First-principles data

formula  symmetry  functional  result
LaSc5Sb6  C2/m  r2SCAN+rVV10  unit cell volume (24 atoms) 642.0 Å³; volume per atom 26.75 Å³
Zr4Nb4Ni  Cmcm  r²SCAN  unit cell volume (36 atoms) 691.2 Å³
Ca6SbP5  P31m  PET-OMat-S (machine-learned potential)  unit cell volume 309.1 Å³; number of atoms in the cell 12; volume per atom 25.76 Å³
SbSBr  Pnma  vdW-DF-cx  unit cell volume 312.1 Å³; number of formula units Z 4; volume per atom 26.01 Å³
Sb2STe2  Cm  PET-OMAD-S+D3(BJ) (machine-learned potential)  unit-cell volume 526.4 Å³; number of formula units Z 4
zinc blende BP  -  LDA  conventional cell volume (Z = 4) 90.56 Å³
BiVO4  P21/m  r²SCAN  unit cell volume (12 atoms) 160.9 Å³
CdZr  P4/nmm  LAK  unit cell volume 93.66 Å³; number of atoms in the cell 4; volume per atom 23.42 Å³
CdHg4S5  I-4m2  PBE  unit cell volume 536.8 Å³; number of formula units Z 2; volume per atom 26.84 Å³
wurtzite InP  P63mc  LDA  cell volume 98.48 Å³; number of atoms in the cell 4
Cs2TaNbO6  Pmm2  MACE-MPA-0 (machine-learned potential)  unit-cell volume (10 atoms) 191.1 Å³
LiC5  Cmmm  r²SCAN  cell volume V (24 atoms) 199.0 Å³; volume per atom 8.290 Å³